Computed values

1. Hf3Ta2Al3 [P63/mcm], no spin: r²SCAN crystal density 10.82 g/cm3, cohesive energy 6.10 eV atom⁻¹, total DOS at the Fermi energy 0.438 per eV per atom